DFT results

| Compound | Space group | Functional | Result |
|---|---|---|---|
| Mg2HfN2 | P-3m1 | r2SCAN+rVV10 | volume of the unit cell 66.65 Å³; number of atoms in the cell 5 |
| alpha-Sr3P2O8 | R-3m | DFT (PBEsol) | volume of the unit cell (hexagonal axes, Z = 3) 492.5 Å³ |
| tantalum niobium tungsten carbide (Ta₂Nb₃WC₆) | P3m1 | DFT (r2SCAN) | volume of the unit cell 132.6 Å³; number of formula units Z 1 |
| Ga₅AlP₃N₃ | Cm | DFT (PBE) | volume of the unit cell (24 atoms) 378.3 Å³ |
| monoclinic Cu2GeS3 | Cc | revTPSS | volume of the unit cell (Z = 4) 440.9 Å³; volume per atom 18.37 Å³ |
| Sr7CaZr8O24 | Pm-3m | DFT (PBE) | volume of the unit cell 580.2 Å³; number of formula units Z 1; volume per atom 14.51 Å³ |
| NaLaTc2O6 | R-3 | r2SCAN+rVV10 | volume of the unit cell (hexagonal axes, 60 atoms) 714.6 Å³ |
| Ca₄BiTeSBr | I4̄m2 | MACE-MPA-0 (machine-learned potential) | volume of the unit cell 485.4 Å³; number of atoms in the cell 16 |
| ordered HfS₁.₂Se₀.₈ | P3m1 | PBE+D3(BJ) | volume of the unit cell 339.0 Å³; number of atoms in the cell 15 |
| lutetium aluminum oxide (LuAlO₃) | Cm | MACE-MPA-0+D3(BJ) (machine-learned potential) | volume of the unit cell (Z = 4) 235.0 Å³ |
| thallium silver manganese iodide (TlAgMnI₄) | I4̄ | r2SCAN+U+rVV10 | volume of the unit cell 534.9 Å³; number of atoms in the cell 14 |
| indium aluminum arsenide (InAl₂As₃) | Imm2 | DFT-LDA | volume of the unit cell (Z = 2) 286.8 Å³; volume per atom 23.90 Å³ |
| BaCaSbBr | R3̄m | LAK | volume of the unit cell (hexagonal axes, Z = 6) 959.7 Å³ |
| hafnium tin silicide (Hf₄SnSi) | P4/mcc | DFT (r2SCAN) | volume of the unit cell 243.6 Å³; number of formula units Z 2 |
| niobium nickel silicide (Nb₂NiSi₂) | C2/m | MACE-MPA-0 (machine-learned potential) | volume of the unit cell (Z = 2) 142.0 Å³; volume per atom 14.20 Å³ |
| Lu₄Te₅S | Pm | DFT (r2SCAN) | volume of the unit cell 322.6 Å³; number of formula units Z 1; volume per atom 32.26 Å³ |
| Pd₇Cd intermetallic | Fm3̄m | PET-MAD-S 1.6 (machine-learned potential) | volume of the unit cell (Z = 4) 490.7 Å³ |
| Cd₅MgSe₄Te₂ | P3m1 | DFT (PBEsol) | volume of the unit cell (12 atoms) 357.9 Å³ |
| CoMnF6 | P-1 | r2SCAN+U | volume of the unit cell (16 atoms) 189.8 Å³ |
| yttrium zirconium arsenide (Y₃ZrAs₄) | Cmmm | hybrid DFT (HSE06) | volume of the unit cell (16 atoms) 370.2 Å³ |
| ordered Hg₀.₅Cd₀.₅S | P6₃mc | DFT (PBEsol) | volume of the unit cell (8 atoms) 201.3 Å³; volume per atom 25.17 Å³ |
| CuAgAl₂Se₂Te₂ | P1 | SG4 | volume of the unit cell (8 atoms) 201.9 Å³ |
| cubic antiperovskite Sr₃SnO | - | DFT (r2SCAN) | volume of the unit cell 136.3 Å³; number of formula units Z 1; volume per atom 27.26 Å³ |
| La₂Ir₃CuTl₄ intermetallic | P4̄m2 | hybrid DFT (HSE06) | volume of the unit cell 227.6 Å³; number of atoms in the cell 10 |